DFT results

crystal  space group  theory  net moment m per formula unit [μB]
CsCrI3  P63/mmc  PBE  4.0
D022 Pt3V  No. 139  LDA (VWN)  0.00